Task: estimate the DFT-HSE06 result for Rb₄Li₄TeSe₃ (I4mm, No. 107).
Answer: highest zone-centre vibration of the computed cell 358.4 cm⁻¹ and energy of mixing from RbLiTe and RbLiSe in the P4/nmm structure 9.963 meV/atom

Task: estimate the PET-OMat-S (machine-learned potential) result for TaCo₃Al₂ (P4/mmm, No. 123).
Answer: highest zone-centre vibration of the computed cell 385.8 cm⁻¹

Q: What does HSEsol give for In₂AlGaSe₆ (P1, No. 1)?
A: The highest zone-centre vibration of the computed cell is 412.1 cm⁻¹ and the energy of mixing from InAlSe3 and InGaSe3 in the Cc structure is 0.385 meV/atom.

Q: What does DFT-r2SCAN give for La₃FeO (Pm-3m, No. 221) (remark: doubtful: the result may have an error that comes from the set-up or the analysis)?
A: The highest zone-centre vibration of the computed cell is 350.7 cm⁻¹.

Task: estimate the MACE-MPA-0 (machine-learned potential) result for CaFe₂SiP (I4mm, No. 107).
Answer: highest zone-centre vibration of the computed cell 369.1 cm⁻¹

Task: estimate the PET-OMat-S (machine-learned potential) result for K₂TiH₅ (P4/mmm, No. 123).
Answer: highest zone-centre vibration of the computed cell 1798 cm⁻¹

Q: What does SOGGA give for WAlSeS₃ (Amm2, No. 38)?
A: The highest zone-centre vibration of the computed cell is 440.6 cm⁻¹.

Q: What does MACE-MPA-0 (machine-learned potential) give for La₄Al₃Ga (Cm, No. 8)?
A: The highest zone-centre vibration of the computed cell is 251.6 cm⁻¹.

Task: estimate the DFT-HSE06 result for Rb₂Cs₂Zn₄As₃P (Cm, No. 8).
Answer: highest zone-centre vibration of the computed cell 302.4 cm⁻¹ and energy of mixing from RbCsZn2P2 and RbCsZn2As2 in the P-3m1 structure 2.681 meV/atom

Q: What does DFT-HSE06 give for BiSb (bismuth antimonide) (R3m, No. 160)?
A: The highest zone-centre vibration of the computed cell is 142.3 cm⁻¹ and the energy of mixing from Bi and Sb in the R-3m structure is -7.222 meV/atom.

Task: estimate the DFT (LDA) result for KAlTe₂ (I4/mcm, No. 140).
Answer: highest zone-centre vibration of the computed cell 340.7 cm⁻¹

Task: estimate the DFT-HSE06 result for Ag2Al2STeSe2 (C2).
Answer: highest zone-centre vibration of the computed cell 412.8 cm⁻¹ and energy of mixing from Ag2Al2STe3 and Ag2Al2SSe3 in the C2 structure 5.975 meV/atom

Task: estimate the DFT-r2SCAN result for Zn2ZrTiN4 (P2/m).
Answer: highest zone-centre vibration of the computed cell 679.6 cm⁻¹

Task: estimate the MACE-MPA-0 (machine-learned potential) result for NbGa3 (I4/mmm).
Answer: highest zone-centre vibration of the computed cell 240.8 cm⁻¹

Q: What does SevenNet-0 (machine-learned potential) give for Sr3CaTe4 (Cmmm)?
A: The highest zone-centre vibration of the computed cell is 145.4 cm⁻¹.

Task: estimate the DFT-HSE06 result for La₂MoWN₆ (Pm, No. 6).
Answer: highest zone-centre vibration of the computed cell 983.1 cm⁻¹

Q: What does DFT-PBEsol give for Mg4Al3GaAs4O4 (P1)?
A: The highest zone-centre vibration of the computed cell is 590.8 cm⁻¹, the energy of mixing from MgGaAsO and MgAlAsO in the Pca21 structure is 0.614 meV/atom and the hole mass (harmonic mean over directions) is 1.056 m_e.

Task: estimate the PET-OMat-S (machine-learned potential) result for BaSrIn₂Al₂ (P4mm, No. 99).
Answer: highest zone-centre vibration of the computed cell 216.4 cm⁻¹

Task: estimate the PET-OMAD-S (machine-learned potential) result for In₂Ga₂Te₃S (Cmmm, No. 65).
Answer: highest zone-centre vibration of the computed cell 329.0 cm⁻¹ and energy relative to the Fmm2 order -5.187 meV/atom

Q: What does DFT-HSE06 give for LaMnCoGe₂ (I-4m2, No. 119) (remark: doubtful)?
A: The highest zone-centre vibration of the computed cell is 425.7 cm⁻¹ and the energy of mixing from LaMn2Ge2 and LaCo2Ge2 in the I4/mmm structure is -94.12 meV/atom.

Task: estimate the PET-OMAD-S (machine-learned potential) result for WS3 (Pmma).
Answer: highest zone-centre vibration of the computed cell 533.7 cm⁻¹